{"formula": "Mg2ZrI6", "sg": "P-3m1", "xc": "r²SCAN+rVV10", "total magnetic moment [μB per formula unit]": 0.00}
{"formula": "YPt₅Al₂", "sg": "#139", "xc": "r²SCAN", "net magnetic moment [μB/formula unit]": 0.00}
{"formula": "Mg₄Rh₃PtGa", "sg": "#107", "xc": "r²SCAN", "total magnetic moment [μB per formula unit]": 0.00}
{"formula": "VSiAs", "sg": "#62", "xc": "r²SCAN+rVV10", "total magnetic moment [μB per formula unit]": 0.00}
{"formula": "Zr4GeTa2O14", "sg": "C2/c", "xc": "r²SCAN", "magnetic moment [μB per formula unit]": 0.00}
{"formula": "ZrMo₃S₅Te₃", "sg": "#156", "xc": "rev-vdW-DF2", "magnetic moment per formula unit [μB]": 0.33}
{"formula": "trinickel tellurate", "sg": "#146", "xc": "GGA-PBE", "remark": "other calculations of this phase find no net moment", "net moment [μB/formula unit]": 2.0}
{"formula": "LiGdO₂", "sg": "#141", "xc": "GGA-PBEsol", "remark": "another spin order may be lower", "magnetic moment per formula unit [μB]": 7.0}
{"formula": "SrCa3Ni2", "sg": "C2/m", "xc": "r²SCAN+rVV10", "magnetic moment per formula unit [μB]": 0.00}
{"formula": "VCrPt₄", "sg": "#47", "xc": "HSE", "remark": "doubtful: the cells may be in different spin or electronic states, so their differences needn't come from the stated change; another spin order may be lower", "magnetic moment [μB/formula unit]": 4.53}
{"formula": "FeRhAs₄", "sg": "#10", "xc": "r²SCAN", "magnetic moment [μB per formula unit]": 0.00}
{"formula": "MnAl₂Ga", "sg": "#136", "xc": "r²SCAN", "remark": "other calculations of this phase find no net moment", "magnetic moment per formula unit [μB]": 1.0}